{"compound": "In3AlN4", "space_group": "P3m1", "method": "GFN1-xTB (tight binding)", "unit cell volume [Å³]": 129.0, "number of atoms in the cell": 8}
{"compound": "half-Heusler HfNiSn", "space_group": "F-43m", "method": "r²SCAN", "unit cell volume [Å³]": 224.4, "number of atoms in the cell": 12}
{"compound": "Rb₂K₃IO₆", "space_group": "C2/m", "method": "r²SCAN", "unit-cell volume (Z = 2) [Å³]": 430.1}
{"compound": "1T-Li₂NiO₂", "method": "r²SCAN", "cell volume V (5 atoms) [Å³]": 41.30}
{"compound": "Ba₂SnWS₆", "space_group": "Pmn2₁", "method": "r²SCAN", "unit cell volume (20 atoms) [Å³]": 520.9}
{"compound": "TiSnSi₂O₈", "space_group": "Pmmm", "method": "rigid-ion Morse (force field)", "unit-cell volume [Å³]": 235.2, "number of atoms in the cell": 24, "volume per atom [Å³]": 9.799}
{"compound": "Hg₃ZnSe₂Te₂", "space_group": "Pmm2", "method": "PET-OMat-S (machine-learned potential)", "unit cell volume [Å³]": 254.8, "number of formula units Z": 1}
{"compound": "Mo₆N", "space_group": "P3̄1m", "method": "HSE06", "cell volume V (7 atoms) [Å³]": 98.46}